Computed values

formula & symmetry & theory & total spin moment [μB per formula unit] \\
\hline
Cu₃PS₄ & No. 186 & r²SCAN+rVV10 & 0.00 \\
MnPd₂Be & No. 123 & DFT-r2SCAN & 0.00 \\